First-principles data

Within r²SCAN+rVV10, K2ThSb2O6 (P-3m1, #164) is found to have an electron mass m* in the basal (ab) plane of 0.87 m₀ and an electron effective mass along c of 1.9 m₀.

Within r2SCAN, ThGeO4 (I41/amd) is found to have an electron mass m* in the basal (ab) plane of 0.71 m₀ and an electron effective mass along c of 0.38 m₀.

K4NpPu3S8 (R-3m, #166) was studied in r²SCAN+rVV10, where its electron mass m* in the basal (ab) plane equals 8.0 m₀.

CsHgCrBr6 (P312, #149) was studied in r²SCAN+U+rVV10, where its electron mass m* in the basal (ab) plane equals 23 m₀ and its electron effective mass along c equals 20 m₀.

Cr3(PO4)2 (P-1, #2) was studied in r²SCAN+U, where its effective mass mn* for electrons 22° away from [1−10] equals 10 m₀, its electron effective mass in a direction tilted 13 degrees from the a axis equals 15 m₀ and its electron effective mass at 15° from the normal to the ab plane equals 23 m₀.

Within r2SCAN, Na4Pm3TbS8 (R-3m, #166) is found to have an electron mass m* in the basal (ab) plane of 0.58 m₀ and an electron effective mass along c of 0.79 m₀.

Within r2SCAN, Sr2Fe3O3Se2 (Pbam) is found to have a me* along a of 12 m₀, a me* along b of 15 m₀ and an electron effective mass along c of 22 m₀.

AgB2O4 (I-42d, #122) was studied in r2SCAN, where its electron mass m* in the basal (ab) plane equals 9.3 m₀ and its electron effective mass along c equals 31 m₀.

Within r²SCAN+rVV10, RbDy2Ag3Te5 (Cmcm, #63) is found to have a me* along a of 0.23 m₀, an electron effective mass along c of 1.2 m₀ and a me* along b of 1.5 m₀.

Within r²SCAN+rVV10, SiH2Br2 (Fdd2, #43) is found to have an electron effective mass along c of 0.44 m₀, a me* along a of 0.67 m₀ and a me* along b of 1.1 m₀.

K2SBr2Cl4 (I4/m, #87) was studied in r²SCAN+rVV10, where its electron mass m* in the basal (ab) plane equals 0.63 m₀ and its electron effective mass along c equals 0.38 m₀.

Within r2SCAN, Li2AgTcCl8 (C2/m, #12) is found to have a me* along b of 0.61 m₀ and an electron effective mass along c of 2.9 m₀.